Calculated properties

r²SCAN+U run on NpCuO4 (P21/c) finished: unit cell volume (12 atoms) = 154.7 Å³
PET-OMat-S (machine-learned potential) run on TaSb2BiO10 (Amm2) finished: unit cell volume (Z = 2) = 498.1 Å³, volume per atom = 17.79 Å³
PET-OMat-S (machine-learned potential) run on Co7Ir3 (P3m1) finished: unit cell volume (Z = 1) = 122.5 Å³
r2SCAN meta-GGA run on ScNbGe (I4/mmm) finished: unit cell volume = 226.4 Å³, number of atoms in the cell = 12
r²SCAN+rVV10 run on LuLaOSe2 (P21/m) finished: unit cell volume (10 atoms) = 237.3 Å³
GGA-PBEsol run on HfVW (P3m1) finished: unit cell volume = 49.24 Å³, number of formula units Z = 1, volume per atom = 16.41 Å³
MS1 run on GaAlSb2 (Pmc21) finished: unit cell volume = 235.7 Å³, number of atoms in the cell = 8
r2SCAN meta-GGA run on ordered Ba0.5Sr0.5Be2As2 (P4/mmm) finished: unit cell volume (10 atoms) = 191.6 Å³, volume per atom = 19.16 Å³
vdW-DF3-opt1 run on Hg2AsI2 (P-1) finished: unit cell volume (Z = 2) = 327.6 Å³
r2SCAN meta-GGA run on ordered Mg0.8Zn0.2 (I4/m) finished: unit cell volume (10 atoms) = 205.0 Å³, volume per atom = 20.50 Å³
r2SCAN meta-GGA run on AgSbF6 (P42/mcm) finished: unit cell volume = 233.1 Å³, number of atoms in the cell = 16
r²SCAN+rVV10 run on LiHgZn2AlS5 (P1) finished: unit cell volume = 204.3 Å³, number of formula units Z = 1
SevenNet-0+D3(BJ) (machine-learned potential) run on HfSn2SiO8 (C2/m) finished: unit cell volume = 268.2 Å³, number of atoms in the cell = 24
r²SCANh run on Li4Be3Ge2O9 (P63cm) finished: unit cell volume = 280.1 Å³, number of atoms in the cell = 36
r2SCAN meta-GGA run on Mn5Ta4Ti (P4/mmm) finished: unit cell volume = 139.1 Å³, number of atoms in the cell = 10, volume per atom = 13.91 Å³
GGA-PBE run on ZnNi2Mn (Pmmm) finished: unit cell volume (4 atoms) = 48.78 Å³, volume per atom = 12.19 Å³
r2SCAN meta-GGA run on LiAg2Cl3 (Fmmm) finished: unit cell volume (24 atoms) = 485.5 Å³, volume per atom = 20.23 Å³
r²SCAN+D4 run on AgLiO2 (C2/c) finished: unit cell volume = 182.3 Å³, number of atoms in the cell = 16
EAM (force field) run on Ni2CuCo3W2 (C2) finished: unit cell volume = 202.9 Å³, number of atoms in the cell = 16, volume per atom = 12.68 Å³
r²SCAN+rVV10 run on Pb4S3Br2 (Cmcm) finished: unit cell volume (Z = 4) = 1041 Å³
HSE06 hybrid DFT run on NaInW2O8 (P2/c) finished: unit cell volume = 298.1 Å³, number of formula units Z = 2
r²SCAN+rVV10 run on WSc5YO12 (P1) finished: unit cell volume (19 atoms) = 220.7 Å³, volume per atom = 11.61 Å³
GGA-PBEsol run on In3GaAs3P (P4/mmm) finished: unit cell volume = 168.9 Å³, number of atoms in the cell = 8
r2SCAN meta-GGA run on Al7MgCu24S32 (P-43m) finished: unit cell volume = 1151 Å³, number of atoms in the cell = 64